Calculated properties

| Compound | Space group | Functional | Energy above the ground-state hull [meV per atom] | Cohesive energy per atom [eV atom⁻¹] | Crystal density [g/cm3] |
|---|---|---|---|---|---|
| C7H5Cl2NS | P21/c | r2SCAN+rVV10 | 305 | 4.80 | 1.67 |